Computed values

r2SCAN run on Ba8AgAu5 (space group I-4) finished: energy above hull = 11 meV/atom, cohesive energy = 3.20 eV/atom, states at Fermi level = 0.96 per eV per atom, unenhanced Sommerfeld coefficient = 31.6 mJ/(mol K²), density = 6.99 g/cm³, formation energy with spin-orbit coupling = -0.609 eV/atom
r2SCAN run on Y₃RuZn (space group Fmmm, no. 69) finished: energy above hull = 31 meV/atom, cohesive energy = 4.36 eV/atom, states at Fermi level = 0.75 per eV per atom, unenhanced Sommerfeld coefficient = 8.80 mJ/(mol K²), density = 6.04 g/cm³
r²SCAN+rVV10 run on YZrSb (space group I4/mmm) finished: energy above hull = 14 meV/atom, cohesive energy = 5.33 eV/atom, states at Fermi level = 0.93 per eV per atom, unenhanced Sommerfeld coefficient = 6.57 mJ/(mol K²), density = 6.65 g/cm³, formation energy with spin-orbit coupling = -0.958 eV/atom
r2SCAN run on Hf₆O (space group P3̄1m, no. 162) finished: energy above hull = 10 meV/atom, cohesive energy = 6.71 eV/atom, states at Fermi level = 0.43 per eV per atom, unenhanced Sommerfeld coefficient = 7.14 mJ/(mol K²), density = 13.25 g/cm³, formation energy with spin-orbit coupling = -0.853 eV/atom
r2SCAN run on CaLaSn (space group I4/mmm, no. 139) finished: energy above hull = 0.0 meV/atom, cohesive energy = 3.86 eV/atom, states at Fermi level = 0.29 per eV per atom, unenhanced Sommerfeld coefficient = 2.01 mJ/(mol K²), density = 4.93 g/cm³, formation energy with spin-orbit coupling = -0.769 eV/atom
r2SCAN run on Ca₆Sb₂ON (space group Fm3̄m, no. 225) finished: energy above hull = 41 meV/atom, cohesive energy = 4.10 eV/atom, states at Fermi level = 0.22 per eV per atom, unenhanced Sommerfeld coefficient = 5.1 mJ/(mol K²), density = 3.83 g/cm³, formation energy with spin-orbit coupling = -1.580 eV/atom
r2SCAN run on CrMn₃P₄ (space group Pm, no. 6) finished: energy above hull = 13 meV/atom, cohesive energy = 3.89 eV/atom, states at Fermi level = 0.46 per eV per atom, unenhanced Sommerfeld coefficient = 8.64 mJ/(mol K²), density = 5.11 g/cm³
r2SCAN run on La4Ag2In5 (space group P2/m) finished: energy above hull = 114 meV/atom, cohesive energy = 3.54 eV/atom, states at Fermi level = 0.79 per eV per atom, unenhanced Sommerfeld coefficient = 20.5 mJ/(mol K²), density = 7.25 g/cm³